According to PET-OMAD-S (machine-learned potential), Ta<sub>6</sub>CN<sub>5</sub> in P2/m, monoclinic has a unit cell volume of 126.7 Å³, a number of formula units Z of 1 and a volume per atom of 10.56 Å³.